{"compound": "YSc2SnC", "space_group": "P4/mmm, #123", "method": "r2SCAN", "main component Vzz of the EFG tensor at Y [×10²¹ V/m²]": -20.6, "quadrupole asymmetry parameter for yttrium": 0.00, "main component Vzz of the EFG tensor at Sc [×10²¹ V/m²]": -11.7, "quadrupole asymmetry parameter for scandium": 0.01, "size of the Sc NMR quadrupolar coupling CQ [MHz]": 62.1, "highest Sc NQR frequency [MHz]": 13.3}